Computed values

At the r2SCAN level, a neutral missing O atom (VO) in tetragonal LaOCl (O-rich) shows a unrelaxed formation energy of 6.87 eV and a change of net moment of 0.0 μB.
At the MACE-MPA-0 (machine-learned potential) level, MgZr3C (Pm-3m) (remark: without LO-TO splitting) shows a highest zone-center phonon frequency of 334 cm⁻¹.